Simulation summary

| Crystal | Space group | Method | Remark | Result |
|---|---|---|---|---|
| KTaCl6 | I-4 | G0W0 with the Bethe-Salpeter equation (from r2SCAN) | - | calculated optical bandgap at the G0W0/BSE level 3.42 eV; lowest G₀W₀-BSE excitation energy at Q = 0 3.44 eV; calculated Eb of the optical-gap exciton 1.88 eV |
| Na7Pd4As | P4/mmm | r2SCAN, from the optical spectrum | - | plasma frequency of the Drude term 4.34 eV |
| half-Heusler ScPtSb | F-43m | DFT (PBEsol) | without LO-TO splitting | highest Γ-point phonon frequency 229 1/cm |
| RuCO3 | R-3c | r2SCAN meta-GGA | - | heat of formation -1.02 eV atom⁻¹ |